Computed values

NiFe2ZnN in P4/mmm / DFT-LDA (remark: another spin order may be lower) / magnetic moment: 4.03 μB/formula unit
Hf2VS6 in C2/m / DFT-LDA (remark: another spin order may be lower) / magnetic moment: 0.98 μB/formula unit
Fe2Sb3 in R-3c / DFT (PBEsol) (remark: other calculations of this phase find no net moment) / magnetic moment: 0.93 μB/formula unit
CoIn3Ni2 in No. 123 / WC (remark: another spin order may be lower) / magnetic moment: 0.70 μB/formula unit
BaS5Si2 in No. 122 / DFT (r2SCAN) / magnetic moment: 0.00 μB/formula unit
Mo4ScZr in No. 216 / DFT (r2SCAN) / magnetic moment: 0.00 μB/formula unit
Fe2PtNi in Pmmm / DFT (PBEsol) / magnetic moment: 6.34 μB/formula unit
AgAl5Se8 in No. 216 / DFT (r2SCAN) / magnetic moment: 0.00 μB/formula unit
Cs12GaGe4NbS18 in No. 8 / r2SCAN+rVV10 / magnetic moment: 0.00 μB/formula unit
FeKO8Pd3 in No. 8 / DFT (r2SCAN) / magnetic moment: 0.00 μB/formula unit
CoCs2O12Te3 in No. 166 / r2SCAN+U / magnetic moment: 0.00 μB/formula unit
copper silicofluoride (CuSiF6) in No. 163 / r2SCANh (remark: another spin order may be lower) / magnetic moment: 1.00 μB/formula unit
Cu2InMnSe4 in No. 121 / hybrid DFT (HSE06) / magnetic moment: 4.0 μB/formula unit
CuMn2Zn in No. 123 / DFT (PBEsol) / magnetic moment: 0.00 μB/formula unit
PbY3 in No. 221 / DFT (r2SCAN) / magnetic moment: 2.6 μB/formula unit
NiPtRh6 in No. 123 / DFT (r2SCAN) / magnetic moment: 4.14 μB/formula unit